DFT results

1. YbPO4 (I41/amd): vdW-DF3-opt2 spin moment of Yb 0.81 μB